Calculated properties

At the DFT-r2SCAN level, Ca<sub>2</sub>BiSbO<sub>6</sub> (space group R-3, No. 148) shows a ∂E<sub>g</sub>/∂p of 33.6 meV/GPa, a calculated V(dE_g/dV) of -4.31 eV and a bulk modulus of elasticity of 128 GPa.

According to DFT-r2SCAN, Co3In2S2 (space group R-3m) has a magnitude of e²qQ/h at the S site of 7.57 MHz and a max. NQR freq. (S) of 3.84 MHz.

According to r²SCAN+D4, Cs<sub>2</sub>SiS<sub>3</sub> (space group C2/m, No. 12) (-2.25% uniaxial strain along [010]) has a mean atomic volume of 32.6 Å³ per atom.

According to r²SCAN+rVV10, La<sub>6</sub>As<sub>2</sub>Se<sub>3</sub>S (space group C2/m, No. 12) has a stiffness coefficient c<sub>46</sub> of -12.1 GPa.